Compound	Symmetry	Theory	Remark	Result
Fe3Sb	Pm-3m	GGA-PBE	-	unit cell volume 56.47 Å³; number of formula units Z 1; volume per atom 14.12 Å³
SnF₂Br₂	Cmmm	PBE+D3(BJ)	-	unit cell volume 282.7 Å³; number of formula units Z 2; volume per atom 28.27 Å³
Zn₂Sn₂GeO₈	C2/m	MACE-MPA-0 (machine-learned potential)	-	unit cell volume (Z = 2) 336.2 Å³
FeB-type hafnium monosilicide	Pnma	GGA-PBEsol	-	unit cell volume 134.2 Å³; number of formula units Z 4; volume per atom 16.78 Å³
NiCu₃	P6̄m2	GGA-PBE	-	unit cell volume (4 atoms) 46.37 Å³
Cd₂HgS₂Se	P1	LDA	-	unit cell volume (Z = 2) 249.2 Å³
LiGd2MnO6	P21/c	GGA-PBE	-	unit cell volume (Z = 2) 222.6 Å³
GeSi7	P3m1	GFN1-xTB (tight binding)	-	unit cell volume 178.2 Å³; number of atoms in the cell 8
KLiZn₃O₄	Cm	r²SCAN	-	unit cell volume (Z = 2) 220.3 Å³
Cd₃Zn₄Se₇	R3m	r2SCAN+D4	-	unit cell volume (hexagonal axes, 42 atoms) 1048 Å³; volume per atom 24.96 Å³
Cd₁₄TiTe₁₆	P4̄2m	r²SCAN	-	unit cell volume 1097 Å³; number of atoms in the cell 31
Cr₇Pb	I4/mmm	GGA-PBEsol	doubtful	unit cell volume (16 atoms) 206.0 Å³; volume per atom 12.87 Å³
NbWB2	Amm2	GGA-PBEsol	-	unit cell volume 85.50 Å³; number of atoms in the cell 8
lutetium nickel borocarbide (LuNi₂B₂C)	I4/mmm	CHGNet 0.3.0 (machine-learned potential)	-	unit cell volume (12 atoms) 125.3 Å³
ordered In₀.₅Ga₀.₅P₀.₅Sb₀.₅	P3m1	MACE-MPA-0+D3(BJ) (machine-learned potential)	-	unit cell volume (4 atoms) 108.9 Å³; volume per atom 27.22 Å³
KTiF₄	Cmcm	r2SCAN+U	-	unit cell volume 379.9 Å³; number of formula units Z 4
MgCaSTe	Amm2	r²SCAN	-	unit cell volume 215.0 Å³; number of formula units Z 2
CdZn₄Se₄Te	R3m	Stillinger-Weber (force field)	-	unit cell volume (hexagonal axes) 743.0 Å³; number of formula units Z 3
PdAu₂Te₆	P3̄1m	optB86b-vdW	-	unit cell volume 231.0 Å³; number of formula units Z 1
ordered GeS₀.₅Se₀.₅	I4̄2d	PET-OMat-S (machine-learned potential)	doubtful: it relaxed to a cell whose proportions differ from the given one's by over 8%	unit cell volume (16 atoms) 457.7 Å³; volume per atom 28.61 Å³
Ti₄SiC₂S	P6̄m2	GGA-PBEsol	-	unit cell volume 98.90 Å³; number of formula units Z 1
Pt₃PdIn₂	P4/mmm	mBEEF	-	unit cell volume 97.89 Å³; number of formula units Z 1
ordered AlP₀.₅As₀.₅	P3m1	PET-MAD-S 1.6 (machine-learned potential)	-	unit cell volume 86.94 Å³; number of atoms in the cell 4; volume per atom 21.73 Å³
Ti₂PBi	P6₃/mmc	PET-MAD-S 1.6 (machine-learned potential)	-	unit cell volume (8 atoms) 149.3 Å³
cassiterite (tin(IV) oxide)	-	TM	-	unit cell volume 73.82 Å³; number of atoms in the cell 6; volume per atom 12.30 Å³
ordered PbGe₀.₅Si₂.₅	Cm	GGA-PBEsol	-	unit cell volume 390.3 Å³; number of atoms in the cell 16
Sr₄Zn	I4/mmm	r2SCAN+rVV10	-	unit cell volume 438.1 Å³; number of formula units Z 2
K₃CaIr₂O₉	P6₃/mmc	r²SCAN	-	unit cell volume (Z = 2) 446.7 Å³
Li₃Ti₃Ta₅Co₈Si₈	R3m	r²SCAN	-	unit cell volume (hexagonal axes, Z = 3) 1073 Å³; volume per atom 13.25 Å³
Ta₄MoMn	P4/mmm	r²SCAN	-	unit cell volume (Z = 1) 97.80 Å³; volume per atom 16.30 Å³
Ti3GeO8	Cm	GGA-PBE	-	unit cell volume 285.7 Å³; number of atoms in the cell 24
SrZn2	Cmmm	GGA-PBEsol	-	unit cell volume (Z = 2) 144.6 Å³